Computed values

[DFT (r2SCAN)] Ca1 La1 Np1 O6 (No. 163): quadrupole coupling size (La) = 25.8 MHz, highest NQR line (La) = 5.52 MHz, field gradient Vzz (Np) = 21.1 ×10²¹ V/m², field gradient's asymmetry (Np) = 0.00, field gradient Vzz (O) = 3.25 ×10²¹ V/m², field gradient's asymmetry (O) = 0.07
[DFT (r2SCAN)] Ni4GaAl3 (R3): quadrupole coupling size (Al) = 7.25 MHz, highest NQR line (Al) = 2.17 MHz
[DFT (r2SCAN)] La2MgAu3Sn4 (P-4m2): quadrupole coupling size (Mg) = 5.74 MHz, highest NQR line (Mg) = 1.72 MHz
[r²SCAN+rVV10] CsNiPu2Se4 (Cmcm): quadrupole coupling size (Ni) = 34.4 MHz, highest NQR line (Ni) = 19.4 MHz
[r²SCAN+rVV10] Br1 Re1 Th1 (No. 164): quadrupole coupling size (Br) = 7.90 MHz, highest NQR line (Br) = 3.95 MHz
[r²SCAN+rVV10] Cl6 Ga2 Hg1 In2 (No. 2): quadrupole coupling size (Ga) = 42.6 MHz, highest NQR line (Ga) = 21.7 MHz
[DFT (r2SCAN)] Au2 Ir1 La3 Mg3 (No. 189): quadrupole coupling size (Mg) = 5.21 MHz, highest NQR line (Mg) = 1.51 MHz
[r²SCAN+rVV10] Ce1 K3 La3 Se8 (No. 166): quadrupole coupling size (La) = 27.4 MHz, highest NQR line (La) = 5.81 MHz, field gradient Vzz (Ce) = 6.08 ×10²¹ V/m², field gradient's asymmetry (Ce) = 0.00